Within r²SCAN, MgCd2Zn3S6 (space group P31m) is found to have a cell volume (Z = 1) of 263.2 Å³.